Crystal	Symmetry	Functional	net magnetic moment μ [Bohr magnetons per atom]
LuMgPd2	#123	PBEsol	0.0
RbTaF6	P63/mmc	r2SCAN	0.0
Y2Au2Sn	#136	r2SCAN	0.0
LuFe4P12	#204	r2SCAN	0.0
LiVO3	#161	r2SCAN	0.0
Mg2HgIn	#123	r2SCAN	0.0
MoCoP2	#194	r2SCAN	0.0
Mn2CrO6	#2	r2SCAN+U	0.0